G0W0 with the Bethe-Salpeter equation (from r2SCAN) gives trigonal Al5Si4C4N5 (P3m1, trigonal) (remark: estimated for the indirect exciton, with the direct one at 2.55 eV) a computed optical gap E_opt from G_0W_0 plus the Bethe-Salpeter equation of 1.33 eV.
G0W0 with the Wannier-Mott model (from r2SCAN) gives zinc-blende cadmium selenide (remark: with the binding by the Wannier-Mott model) a computed optical gap E_opt from G_0W_0 plus the Bethe-Salpeter equation of 1.71 eV and a G0W0-BSE energy of the first direct exciton of 1.71 eV. As measured, CdSe (F-43m) has a band gap of 1.7 eV (sphalerite, 300 K, direct).